First-principles data

Crystal & Symmetry & System & Method & Result \\
\hline
tetragonal Pt$_3$PdNi$_4$ & P4mm & (110)-oriented surface, 5.7-Å-thick slab & DFT (PBEsol) & mean nearest-neighbor separation 2.499 Å; slab thickness d between the centres of the outermost atoms 3.904 Å; smallest interatomic separation 2.326 Å \\
orthorhombic Ba$_6$Mg$_7$F$_{26}$ & Immm & - & r2SCAN meta-GGA & electron occupation of the 5p subshell per barium atom 5.9; barium 5p band centre (filled states only, valence band top at zero) -8.52 eV; electron occupation of the 2p subshell per fluorine atom 5.8; fluorine 2p band centre (filled states only, valence band top at zero) -1.38 eV \\
triclinic Cs$_2$P & P$\bar{1}$ & - & HSE06 hybrid DFT & largest magnitude of the magnetisation integrated over one P-centred atomic sphere 0.10 μB \\
I4$_1$/a SrAu$_2$O$_4$(110) covered by P6$_3$/mmc V$_2$AlC(0001) & - & - & r2SCAN+rVV10 & shortest interatomic distance across the interface 1.92 Å; interface dipole potential step ΔV -0.15 eV \\